Calculated properties

GaN covered by a-Ge₀.₈Hf₀.₂O₂ was studied in r²SCAN with hybrid band edges (remark: a learned potential made the glass), where its barrier height for holes going from the semiconductor to the insulator equals 1.772 eV.

K₂Sc₂ZrTe₆ in C2/m was studied in r²SCAN+rVV10 shifted to the HSE06 gap, where its RI (λ = 589 nm, ⊥ ab plane) equals 3.02, its refractive index along the b axis at 589 nm equals 3.68 and its RI at 589 nm (along a) equals 3.72.

CsTlCu₂Cl₄ in I222 was studied in GGA-PBEsol, where its Debye temperature from elastic constants equals 88.85 K.

GdZnAsO in P4/nmm (300 K) was studied in r²SCAN, where its lattice thermal conductivity along the a axis within a single 100 nm grain equals 5.7 W/(m·K), its lattice thermal conductivity along the b axis within a single 100 nm grain equals 5.7 W/(m·K) and its c-axis lattice thermal conductivity of a single 100 nm grain equals 1.4 W/(m·K).

B substituting for C (next to 6 Ti) in Ti3TaC2 in R-3m (1 in 8) was studied in GGA-PBEsol, where its N(E) within ~0.4 eV of E_F equals 0.651 states/eV per atom.

RbNaSnF6 in P-31c was studied in r²SCAN shifted to the HSE06 gap, where its n_⊥c (λ = 589 nm) equals 1.36 and its RI at 589 nm (along c) equals 1.35.

Y₃Pt₂CuIn₃ in P6̄2m was studied in r²SCAN, where its hyperbolic spectral bandwidth Δ(ħω) equals 0.00 eV and its average interband ε₂ between 800 and 2500 nm equals 26.

La₂SbN in P4/nmm was studied in r²SCAN+rVV10, where its average La Bader charge equals 1.71 e, its average Sb Bader charge equals -1.68 e and its average N Bader charge equals -1.75 e.

C8H12FeK2N12 in R-3 was studied in r²SCAN+rVV10, where its elastic modulus c11 equals 36.1 GPa, its elastic modulus c12 equals 17.6 GPa, its elastic modulus c13 equals 15.0 GPa, its elastic modulus c33 equals 24.1 GPa, its elastic modulus c44 equals 5.5 GPa and its elastic modulus c14 equals 1.8 GPa.

crystalline NbScC2 on amorphous Al2O3 with 7 O/nm² between them was studied in r²SCAN with HSE06 band edges (remark: a learned potential made the glass; doubtful), where its Schottky barrier to the valence band equals 3.818 eV.

Within r²SCAN+rVV10, the Pt₂Te₃(0001) (R3̄m)/RuGe(100) (P2₁3) interface (remark: this method failed a lab check: work of separation) is found to have a W_sep of 1.25 J m-2.

Within r²SCAN, La3Pt2Si4 in C2/m is found to have a d_NN(Pt–Si) of 2.40 Å and a d_NN(La–Si) of 3.22 Å.

Within r²SCAN, HfGa₁₂ in Im3̄ is found to have an ε″ (interband, 3 eV) of 14 and an ε″ (interband, 5 eV) of 4.4.

Within r²SCAN with HSE06 band edges, Nb₃Pt on In₂AsP(001) (remark: this method failed its lab check) is found to have a Schottky barrier to the conduction band of -0.04 eV and a Schottky barrier to the valence band of 0.79 eV.

Within r²SCAN+rVV10, KGeVSe₃ in P2₁/m is found to have a mean-field transition temperature T_MF of 855 K, a Curie–Weiss temperature of 855 K and a magnon bandwidth W of 389 meV.

Pt₂HfSi in Cmcm was studied in r²SCAN, where its modulus of rigidity (G) equals 88 GPa and its elastic modulus equals 234 GPa.